Computed values

r2SCAN+rVV10 run on ReBr5 in #2 finished: energy above hull = 0.0 meV/atom, cohesive energy = 2.92 eV/atom, states at Fermi level = 0.49 per eV per atom, unenhanced Sommerfeld coefficient = 6.90 mJ/(mol K²), density = 5.71 g/cm³, formation energy with spin-orbit coupling = -0.349 eV/atom
DFT-r2SCAN run on Al2MnSe3S in #1 finished: isochoric heat capacity (50 K) = 47.6 J/(mol K), isochoric heat capacity (100 K) = 93.8 J/(mol K), isochoric heat capacity (200 K) = 140.0 J/(mol K), isochoric heat capacity (298 K) = 156.8 J/(mol K), isochoric heat capacity (600 K) = 170.1 J/(mol K), isochoric heat capacity (1000 K) = 172.9 J/(mol K)
r2SCAN, harmonic, at constant volume run on PbHfB2O6 in #148 finished: harmonic heat capacity at 298 K by r2SCAN = 165 J/(mol K)
PBEsol+DMFT run on ScNb2B6 in P6/mmm finished: electronic heat capacity coefficient γ = 4.932 mJ/(mol K²)
DFT-r2SCAN run on CoCuSe6 in #2 finished: energy above hull = 80 meV/atom, cohesive energy = 3.08 eV/atom, states at Fermi level = 0.12 per eV per atom, unenhanced Sommerfeld coefficient = 2.24 mJ/(mol K²), density = 5.61 g/cm³
PBEsol+DMFT run on GdTiO3 in Pnma, (001) surface, 10.7 Å film finished: electronic heat capacity coefficient γ = 16.880 mJ/(mol K²)
r2SCAN+U run on InMnMgO4 in #91 finished: isochoric heat capacity (50 K) = 14.7 J/(mol K), isochoric heat capacity (100 K) = 46.9 J/(mol K), isochoric heat capacity (200 K) = 102.9 J/(mol K), isochoric heat capacity (298 K) = 133.0 J/(mol K), isochoric heat capacity (600 K) = 161.7 J/(mol K), isochoric heat capacity (1000 K) = 170.1 J/(mol K)
DFT-r2SCAN run on Ca2RhPdZn in Imm2 finished: energy above hull = 0.0 meV/atom, cohesive energy = 3.65 eV/atom, states at Fermi level = 0.35 per eV per atom, unenhanced Sommerfeld coefficient = 4.10 mJ/(mol K²), density = 5.72 g/cm³